r2SCAN+rVV10 gives Ag2SSnTe2 (space group Cmc21) (at 300 K) a 3rd-order/2nd-order force ratio in percent for thermal displacements with classical statistics of 25, a four-phonon share of heat-carrying phonon scattering in per cent of 34 and a coherence contribution to lattice thermal conductivity in percent of 23.
AM05 predicts that Hf5Cr (space group Cmmm) has a computed bandgap energy of 0.0 eV.